First-principles data

| compound | symmetry | case | functional | mean surface energy [J/m²] | mean tensile surface stress averaged over directions [N/m] |
|---|---|---|---|---|---|
| ScVP | P4/nmm | (1 0 1) slab, outermost layer half a plane of Sc, subsurface Sc and, on the other side, outermost layer half a plane of Sc, subsurface V | DFT (r2SCAN) | 2.35 | 0.8 |
| Sc2CuAl | P4/mmm | (1 0 0) slab, outermost layer 2 Sc, subsurface CuAl and, on the other side, outermost layer CuAl, subsurface 2 Sc | DFT (r2SCAN) | 1.72 | 1.0 |
| NdAgPb | P63mc | (10-12) surface, ending in half a plane of Ag over Pb and 2 Nd and, on the other side, ending in half a plane of Ag over Pb | DFT (r2SCAN) | 0.98 | 0.7 |
| MgZr3C2 | P63/mmc | (0001) surface, ending in Zr over C and, on the other side, ending in Mg over Zr | DFT (r2SCAN) | 1.21 | 0.6 |
| Y6Co2Ga | Immm | (1 0 1) slab, outermost layer Ga, subsurface YCo and, on the other side, outermost layer YCo, subsurface 2 Y | DFT (r2SCAN) | 1.23 | 0.8 |
| Sc3Ge7 | Cmmm | (0 0 1) slab, outermost layer Sc2Ge3, subsurface ScGe4 and, on the other side, outermost layer ScGe4, subsurface Sc2Ge3 | DFT (r2SCAN) | 1.08 | 1.3 |
| CaYAu2Ga4 | Amm2 | (1 0 0) slab, outermost layer CaAu, subsurface Ga and, on the other side, outermost layer Ga, subsurface Ga and YAu | DFT (r2SCAN) | 1.18 | 0.4 |
| Ru2B3 | P63/mmc | (0001) slab, outermost layer B, subsurface Ru, B and B and, on the other side, outermost layer Ru, subsurface B and B | DFT (r2SCAN) | 3.82 | -1.0 |